{"formula": "Y3BiRu4O14", "sg": "R-3m", "xc": "DFT-r2SCAN", "vibrational entropy S_vib at T = 50 K [J/(mol K)]": 29, "vibrational entropy S_vib at T = 100 K [J/(mol K)]": 106, "vibrational entropy S_vib at T = 200 K [J/(mol K)]": 282, "vibrational entropy S_vib at T = 298 K [J/(mol K)]": 436, "vibrational entropy S_vib at T = 600 K [J/(mol K)]": 770, "vibrational entropy S_vib at T = 1000 K [J/(mol K)]": 1038}